Calculated properties

DFT (PBEsol) gives Al5P3AsSb (space group R3m, rhombohedral) a volume of the conventional unit cell (hexagonal axes) of 675.1 Å³ and a number of formula units Z of 3. DFT (r2SCAN) predicts that NbFe4Al8 (space group I4/mmm) has a volume of the conventional unit cell of 357.2 Å³ and a number of atoms in the cell of 26. DFT (r2SCAN) predicts that Sc3AlN4 (space group P21/m, monoclinic) has a volume of the conventional unit cell of 171.0 Å³, a number of formula units Z of 2 and a volume per atom of 10.69 Å³. r2SCAN+rVV10 gives Ca2Pd4Al3 (space group Cmce, orthorhombic) a volume of the conventional unit cell (Z = 4) of 641.5 Å³ and a volume per atom of 17.82 Å³. r2SCAN+rVV10 predicts that CaMnC (space group P42/nnm, tetragonal) has a volume of the conventional unit cell of 207.4 Å³ and a number of atoms in the cell of 12. r2SCANh predicts that Cd2InAsTe (space group R3m) has a volume of the conventional unit cell (hexagonal axes) of 449.2 Å³ and a number of formula units Z of 3. AM05 gives U2N2Te (space group P-3m1) a volume of the conventional unit cell of 90.90 Å³ and a number of formula units Z of 1. DFT (r2SCAN) gives KLuTe2 (space group R-3m, rhombohedral) a volume of the conventional unit cell (hexagonal axes, Z = 3) of 413.4 Å³ and a volume per atom of 34.45 Å³. DFT (r2SCAN) gives L10 CrPt (space group P4/mmm) a volume of the conventional unit cell of 28.58 Å³ and a number of formula units Z of 1. DFT (r2SCAN) gives PbOs(PO4)2 (space group C2/m) a volume of the conventional unit cell (Z = 2) of 316.1 Å³. MACE-MPA-0 (machine-learned potential) gives cubic perovskite PbSnO3 (space group Pm-3m) a volume of the conventional unit cell of 69.93 Å³, a number of formula units Z of 1 and a volume per atom of 13.99 Å³. DFT (PBEsol) predicts that Ta2SiTe2 (space group R3m, rhombohedral) has a volume of the conventional unit cell (hexagonal axes) of 329.1 Å³, a number of atoms in the cell of 15 and a volume per atom of 21.94 Å³. DFT (PBE) gives Ho2Y3Fe5Al (space group Cmcm, orthorhombic) a volume of the conventional unit cell (44 atoms) of 869.4 Å³ and a volume per atom of 19.76 Å³. MACE-MPA-0 (machine-learned potential) gives Fe3Sn (space group Fm-3m, cubic) a volume of the conventional unit cell (Z = 4) of 218.5 Å³. revPBE+D3(BJ) gives AuTlO2 (space group R-3m, rhombohedral) a volume of the conventional unit cell (hexagonal axes, 12 atoms) of 175.0 Å³. PET-OMat-S (machine-learned potential) gives MnFe3Pd2Pt2 (space group P4mm) a volume of the conventional unit cell (Z = 1) of 113.4 Å³. hybrid DFT (HSE06) predicts that BaAgSF (space group P4/nmm) has a volume of the conventional unit cell (Z = 2) of 169.9 Å³. DFT (PBEsol) gives CsLuScF7 (space group Amm2, orthorhombic) a volume of the conventional unit cell of 314.2 Å³ and a number of atoms in the cell of 20. DFT (PBE) predicts that Pd2Pt2SeSTe2 (space group P3m1, trigonal) has a volume of the conventional unit cell of 161.4 Å³ and a number of formula units Z of 1. r2SCAN+D4 gives AgBiS2 (space group Pnma, orthorhombic) a volume of the conventional unit cell (Z = 4) of 395.5 Å³. hybrid DFT (HSE06) gives NbMnPt2 (space group I4/mmm, tetragonal) (remark: not the ground state) a volume of the conventional unit cell (Z = 2) of 124.5 Å³ and a volume per atom of 15.56 Å³. DFT (PBEsol) predicts that Ga4InN5 (space group Immm, orthorhombic) has a volume of the conventional unit cell (20 atoms) of 201.4 Å³. PET-OMat-S (machine-learned potential) predicts that Hf2TiMoN2 (space group Amm2, orthorhombic) has a volume of the conventional unit cell of 166.3 Å³, a number of atoms in the cell of 12 and a volume per atom of 13.86 Å³. DFT (r2SCAN) predicts that MgNi2Be (space group P4/mmm) has a volume of the conventional unit cell (Z = 1) of 44.32 Å³. DFT (PBEsol) predicts that B1 AlAs has a volume of the conventional unit cell of 144.8 Å³ and a number of atoms in the cell of 8. DFT (PBEsol) predicts that TiIn3 (space group I4/mmm, tetragonal) has a volume of the conventional unit cell of 164.1 Å³, a number of formula units Z of 2 and a volume per atom of 20.52 Å³. DFT (r2SCAN) predicts that SrLaInO4 (space group Pca21, orthorhombic) has a volume of the conventional unit cell (Z = 4) of 437.4 Å³ and a volume per atom of 15.62 Å³. MACE-MPA-0 (machine-learned potential) gives K2MgGeS4 (space group I-42m, tetragonal) a volume of the conventional unit cell of 398.7 Å³ and a number of atoms in the cell of 16. DFT (r2SCAN) gives ScRh5In4 (space group P4/mmm, tetragonal) a volume of the conventional unit cell of 164.5 Å³, a number of formula units Z of 1 and a volume per atom of 16.45 Å³. DFT (r2SCAN) predicts that Zn2Sc2O5 (space group R3m) has a volume of the conventional unit cell (hexagonal axes, Z = 3) of 329.4 Å³ and a volume per atom of 12.20 Å³. PET-MAD-S 1.6 (machine-learned potential) predicts that LaOs4As12 (space group Im-3, cubic) has a volume of the conventional unit cell of 635.3 Å³ and a number of formula units Z of 2. DFT (PBEsol) predicts that In6SbAs5 (space group P3m1) has a volume of the conventional unit cell of 349.9 Å³ and a number of formula units Z of 1.